Simulation summary

At the r2SCAN level, rubidium lanthanum palladium hydride (RbLaPd2H6) [C2/c] shows an effective mass of electrons of 1.40 mₑ.
At the r2SCAN level, barium yttrium tin oxide (Ba3YSn2O9) [P-3m1] shows a d(log moment)/d(log volume) of 0.28 and a bulk modulus under hydrostatic loading of 137 GPa.
According to r2SCAN, sodium terbium selenide (NaTbSe2) [R-3m] has a ρ of 5.50 g/cm³ and an energy relative to competing phases of -146 meV per atom.
At the r²SCAN+rVV10 level, Ba2AsS3Br [Pnma] shows a Ba 5p orbital occupancy per atom of 6.0, a VBM-referenced center of mass of the occupied Ba 5p partial DOS of -12.11 eV, an As 4s orbital occupancy per atom of 1.7, a VBM-referenced center of mass of the occupied As 4s partial DOS of -10.45 eV, an As 4p orbital occupancy per atom of 2.9 and a S 3p orbital occupancy per atom of 4.9.
According to r2SCAN, barium lanthanum nitride (BaLaN4) [C2] has a bulk modulus B of 80 GPa.
At the PET-OMat-S (machine-learned potential) level, ordered Mo0.5W2.5RuCN [C2] shows an atomic volume of 12.4 Å³/atom.
According to GAM, RuCuGa2 [P4/mmm] has a formation energy per atom of -0.47 eV atom⁻¹.
At the r2SCAN level, zirconium tantalum nitride (Zr2TaN3) [I4/mmm] shows a ρ of 9.72 g/cm³, an energy relative to competing phases of 150 meV per atom, a cohesive energy of 7.22 eV atom⁻¹ and a density of states at the Fermi energy of 0.35 per eV per atom.